Calculated properties

Task: estimate the r²SCAN result for LaSc(BO₃)₂ [R-3] (remark: without LO-TO splitting).
Answer: ω_max(Γ) 1242 1/cm

Q: What does r2SCAN+U give for MnPdTeO₆ [P-31c] (remark: without LO-TO splitting)?
A: The ω_max(Γ) is 662 1/cm.

Q: What does r²SCAN give for Mo₂RuIr₅Al₄ [I4/mmm] (uniaxial strain ∥ [100]: +0.8%) (remark: without LO-TO splitting)?
A: The ω_max(Γ) is 400 1/cm.

Q: What does GGA-PBEsol give for Mn4Ni5 [I4/mmm] (remark: not the ground state; without LO-TO splitting)?
A: The ω_max(Γ) is 301 1/cm.